According to r2SCAN+rVV10, ReNCl4 in I4 (at 600 K) has an isochoric heat capacity Cv of 1.75 MJ/(m³ K).